DFT results

Li3Y2ScTe6 (C2/m) by r2SCAN+rVV10 => centroid of the occupied Te 5p PDOS (E_VBM = 0) -2.11 eV